Computed values

HSE06 + spin-orbit coupling gives electrons in Ge4SeS3 (Pm) a S (600 K, doping 1e+18 cm⁻³) of -539 uV/K, a S (600 K, doping 1e+19 cm⁻³) of -341 uV/K, a S (600 K, doping 1e+20 cm⁻³) of -153 uV/K and a S (600 K, doping 1e+21 cm⁻³) of -67 uV/K.
HSE06 + spin-orbit coupling gives conduction-band electrons in monoclinic Na3P3O6N3H3·H2O (C2, no. 5) a S (600 K, doping 1e+18 cm⁻³) of -500 uV/K, a S (600 K, doping 1e+19 cm⁻³) of -304 uV/K and a S (600 K, doping 1e+20 cm⁻³) of -129 uV/K.
HSE06 + spin-orbit coupling gives conduction-band electrons in cubic ordered Mg0.25Hg0.75Te (P-43m, no. 215) a S (600 K, doping 1e+18 cm⁻³) of -222 uV/K and a S (600 K, doping 1e+19 cm⁻³) of -88 uV/K.
r2SCAN + spin-orbit coupling predicts that hole carriers in rhombohedral lanthanum yttrium scandium selenide (LaY2ScSe6) (R3, no. 146) has a S (600 K, doping 1e+18 cm⁻³) of 634 uV/K, a S (600 K, doping 1e+19 cm⁻³) of 438 uV/K, a S (600 K, doping 1e+20 cm⁻³) of 256 uV/K and a S (600 K, doping 1e+21 cm⁻³) of 119 uV/K.
r2SCAN + spin-orbit coupling gives holes in Ho3AlC (Pm-3m) (remark: The undoped crystal's own electrons and holes change the coefficient by 10 μV/K or more up to 10²⁰ per cm³ at 300 K, up to 10²¹ at 600 K and up to 10²¹ at 900 K, and the second set's often at heavier doping and lower temperature too. Those values, of which some even have their sign reversed, hang on the overlap, and on giving electrons and holes the same relaxation time. r2SCAN can close a real gap. In the DFT code and without spin-orbit coupling, HSE06 gives these bands no gap) a S (600 K, doping 1e+18 cm⁻³) of -27 uV/K, a S (600 K, doping 1e+19 cm⁻³) of -25 uV/K, a S (600 K, doping 1e+20 cm⁻³) of -5 uV/K and a S (600 K, doping 1e+21 cm⁻³) of 85 uV/K.
r2SCAN + spin-orbit coupling gives hole carriers in antifluorite rubidium telluride (Fm-3m, no. 225) (remark: The holes are so heavy that they may hop rather than move in bands, which the calculation assumes) a S (600 K, doping 1e+18 cm⁻³) of 787 uV/K, a S (600 K, doping 1e+19 cm⁻³) of 588 uV/K, a S (600 K, doping 1e+20 cm⁻³) of 390 uV/K and a S (600 K, doping 1e+21 cm⁻³) of 190 uV/K.
r2SCAN + spin-orbit coupling predicts that hole carriers in monoclinic C16H6O8Pb2 (C2/m, no. 12) has a S (600 K, doping 1e+18 cm⁻³) of 660 uV/K, a S (600 K, doping 1e+19 cm⁻³) of 462 uV/K, a S (600 K, doping 1e+20 cm⁻³) of 263 uV/K and a S (600 K, doping 1e+21 cm⁻³) of 68 uV/K.
r2SCAN + spin-orbit coupling gives electrons in Ca2HfSnO6 (P21/c) a S (600 K, doping 1e+18 cm⁻³) of -619 uV/K, a S (600 K, doping 1e+19 cm⁻³) of -422 uV/K, a S (600 K, doping 1e+20 cm⁻³) of -238 uV/K and a S (600 K, doping 1e+21 cm⁻³) of -94 uV/K.
HSE06 + spin-orbit coupling predicts that conduction-band electrons in tetragonal barium titanium nitride (BaTiN2) (P4/nmm, no. 129) has a S (600 K, doping 1e+18 cm⁻³) of -523 uV/K, a S (600 K, doping 1e+19 cm⁻³) of -325 uV/K and a S (600 K, doping 1e+20 cm⁻³) of -131 uV/K.